Within r2SCAN+rVV10, monoclinic SSe2 (C2) (at T = 300 K) is found to have a frequency at 50% cumulative lattice thermal conductivity for 100 nm grains of 46 1/cm and a frequency at 90% cumulative lattice thermal conductivity for 100 nm grains of 100 1/cm.
Within r2SCAN + spin-orbit coupling, tetragonal ClI5Tl2Zr (I4mm) is found to have a spin-splitting energy ΔE (VB) of 0.00 meV, a spin-splitting parameter α of the valence band of 0.09 eV Å and a magnitude of the conduction-band spin splitting of 0.00 meV.
monoclinic SiTe2Y3 (C2/c) was studied in r2SCAN+rVV10, where its L* (CIELAB colour) equals 64, its CIELAB red-green coordinate a* equals -2, its CIELAB yellow-blue coordinate b* equals -2 and its C* (CIELAB color) equals 3.
Ni at an interstitial site (Ni_{i}) in monoclinic CdCu2GeS3Se (Cm) was studied in r2SCAN, against HSE06's band edges, where its donor CTL below the CB minimum equals 0.96 eV and its ionization energy of the deepest defect level, measured from the nearer band edge equals 0.45 eV.
Within r2SCAN-L, Sc2HfTe4 (Cmmm) is found to have a formation enthalpy of -1.15 eV atom⁻¹.
monoclinic C10H24Cl2GeP2 (C2/c) was studied in r2SCAN+rVV10, where its E(VB) − E(VB−1) equals 0.00 eV.
Within r²SCAN, rhombohedral AsBLa2Pd6 (R-3m) is found to have a K_0 of 123 GPa.
the rhombohedral BaTiO3(11-20)/Ge(110) heterojunction was studied in r2SCAN+rVV10 with HSE06 band edges, where its valence-band edge of BaTiO3 above that of Ge equals -3.73 eV and its conduction-band edge of BaTiO3 above that of Ge equals -0.730 eV. Measurements on the interface of Ge with BaTiO3 find a conduction band offset of 0.1 eV (in size, approximate; epitaxial a-axis film on Ge with half-monolayer Sr template).